Calculated properties

Within r2SCAN+U+rVV10, VI3 in P-1 is found to have a maximum spin polarization of the current over all directions of 0.0 %, a maximum altermagnetic spin splitting of 0.00 eV and a mean altermagnetic spin-splitting energy ⟨ΔE⟩ of 0.000 eV. GdCrTeO6 in P-31c was studied in r2SCAN+U, where its maximum spin polarization of the current over all directions equals 0.0 %, its maximum altermagnetic spin splitting equals 0.00 eV, its mean altermagnetic spin-splitting energy ⟨ΔE⟩ equals 0.000 eV and its E(lowest non-altermagnetic order) − E(lowest altermagnetic order) equals -2.8 meV per magnetic atom. Within r²SCAN, trinickel tetraselenide in Fd-3m is found to have a maximum spin polarization of the current over all directions of 0.0 %, a maximum altermagnetic spin splitting of 0.00 eV, a mean altermagnetic spin-splitting energy ⟨ΔE⟩ of 0.000 eV and an E(lowest non-altermagnetic order) − E(lowest altermagnetic order) of -12.1 meV per magnetic atom. Within r2SCAN+rVV10, AgCoCl3 in R32 is found to have a maximum spin polarization of the current over all directions of 0.0 %, a maximum altermagnetic spin splitting of 0.00 eV, a mean altermagnetic spin-splitting energy ⟨ΔE⟩ of 0.000 eV and an E(lowest non-altermagnetic order) − E(lowest altermagnetic order) of -9.2 meV per magnetic atom. pyrite-type nickel diselenide in Pa-3 was studied in r²SCAN, where its maximum spin polarization of the current over all directions equals 0.0 %, its maximum altermagnetic spin splitting equals 0.00 eV, its mean altermagnetic spin-splitting energy ⟨ΔE⟩ equals 0.000 eV and its E(lowest non-altermagnetic order) − E(lowest altermagnetic order) equals -0.8 meV per magnetic atom. GaRuO4 in P2/c was studied in r²SCAN, where its maximum spin polarization of the current over all directions equals 0.0 %, its maximum altermagnetic spin splitting equals 0.00 eV and its mean altermagnetic spin-splitting energy ⟨ΔE⟩ equals 0.000 eV.